Q: What does HSE give for tetragonal Y2Fe14B (yttrium iron boride) in No. 136?
A: The conventional cell volume (Z = 4) is 960.8 Å³.

Task: estimate the HSE result for trigonal ordered Rb0.5Li2.5Bi in No. 156.
Answer: unit cell volume 218.4 Å³ and number of atoms in the cell 8